LaPtAlGe₂ (I4mm); DFT-r2SCAN; energy above the convex hull 79 meV/atom; cohesive energy per atom 5.05 eV/atom; total DOS at the Fermi energy 0.38 per eV per atom; unrenormalized Sommerfeld coefficient γ0 4.45 mJ/(mol K²); density ρ 8.34 g/cm³; formation energy per atom including spin-orbit coupling -0.849 eV/atom